Computed values

formula, space group, method, result
TbMgGa, P-62m, r2SCAN+rVV10, unit-cell volume (9 atoms) 200.6 Å³; volume per atom 22.29 Å³
anti-ThCr2Si2-type La2BiO2, -, PBEsol, volume of the conventional unit cell (10 atoms) 228.8 Å³
monoclinic K4As4O9, "Pm, no. 6", r²SCAN, unit cell volume (Z = 1) 310.1 Å³
Cu2CN2, I4/mmm, r²SCAN, conventional cell volume (Z = 2) 121.6 Å³